Within optB86b-vdW, Sc2SiI2 (R-3m) is found to have a density ρ of 4.48 g/cm^3, a ΔE vs. competing phases of 15 meV per atom and a D(E_F) of 0.22 per eV per atom.

Co₂CuBe₃ (P3̄m1) was studied in r2SCAN meta-GGA, where its density ρ equals 6.61 g/cm^3, its cohesive energy equals 4.32 eV atom⁻¹ and its D(E_F) equals 0.27 per eV per atom.

Li₆Zn₅O₈ (F222) was studied in r2SCAN meta-GGA, where its density ρ equals 4.26 g/cm^3, its ΔE vs. competing phases equals 93 meV per atom and its cohesive energy equals 3.80 eV atom⁻¹.

Within r2SCAN meta-GGA, KTaSe3 (Pna21) is found to have a density ρ of 5.33 g/cm^3, a ΔE vs. competing phases of -18 meV per atom and a cohesive energy of 4.39 eV atom⁻¹.

La₂GeSiSe (R3m) was studied in r²SCAN+rVV10, where its density ρ equals 6.08 g/cm^3, its ΔE vs. competing phases equals -4 meV per atom, its cohesive energy equals 5.40 eV atom⁻¹ and its D(E_F) equals 0.39 per eV per atom.

Within DFT (PBEsol), MnVO₃F₃ (P1) is found to have a density ρ of 3.90 g/cm^3.

Within r2SCAN meta-GGA, NbCoGe (Pnma) is found to have a density ρ of 8.92 g/cm^3, a ΔE vs. competing phases of 93 meV per atom, a cohesive energy of 5.43 eV atom⁻¹ and a D(E_F) of 0.27 per eV per atom.

Within r²SCAN+rVV10, P₄ON₆ (C2) is found to have a density ρ of 2.74 g/cm^3 and a cohesive energy of 4.84 eV atom⁻¹.